r²SCAN predicts that Zn migration by the interstitial mechanism in BN (zinc-blende, charge +2) (remark: this method missed its lab check) has a migration barrier (in all three dimensions) of 1.50 eV.
RPA+ on r2SCAN's orbitals predicts that Sn<sub>i</sub> diffusion in wurtzite ZnO (q = +2) (remark: this method missed its lab check) has a migration barrier (within the (0 0 1) plane) of 1.11 eV.
r²SCAN predicts that C<sub>i</sub> diffusion in wurtzite BeO [P6<sub>3</sub>mc] (q = -2) has a migration barrier (in all three dimensions) of 1.59 eV.
r2SCAN on a learned potential's paths predicts that Cu vacancy migration in stannite SnCdCu<sub>2</sub>S<sub>4</sub> [I-42m] (ion charge: 1, path: the easiest) has a migration barrier of 1.16 eV.